First-principles data

r2SCAN+rVV10 predicts that the rhombohedral PdCoO₂(011̄5)/cubic MgTe₂(100) interface has a shortest nearest-neighbor distance across the interface of 1.95 angstrom and an interface dipole Δ of -0.763 eV.
r2SCAN+rVV10 predicts that the δ-Ni₂Si(001)/ε-GaSe(0001) interface has a shortest nearest-neighbor distance across the interface of 2.40 angstrom and an interface dipole Δ of 0.48 eV.